Simulation summary

With DFT-r2SCAN, we obtain for BaSiP2O8 (C2/m) a frequency of the strongest IR mode of 1000 1/cm, a highest infrared intensity among the vibrational modes of 1876 km/mol, a total integrated IR intensity of 9863 km/mol and a highest LO frequency of the IR-active modes of 1264 1/cm.
Calculations on VBaKO4 (Pnma) with DFT-r2SCAN yield a frequency of the strongest IR mode of 810 1/cm, a highest infrared intensity among the vibrational modes of 1258 km/mol, a total integrated IR intensity of 4122 km/mol and a highest LO frequency of the IR-active modes of 910 1/cm.
Calculations on Sn2ZnBaF8 (P-1) with r²SCAN+rVV10 and r²SCAN yield a frequency of the strongest IR mode of 343 1/cm, a highest infrared intensity among the vibrational modes of 442 km/mol, a total integrated IR intensity of 3756 km/mol and a highest LO frequency of the IR-active modes of 477 1/cm.
With DFT-r2SCAN, we obtain for Sr2ZnHfS5 (Cmc21) a frequency of the strongest IR mode of 146 1/cm, a highest infrared intensity among the vibrational modes of 1037 km/mol, a total integrated IR intensity of 3899 km/mol and a highest LO frequency of the IR-active modes of 362 1/cm.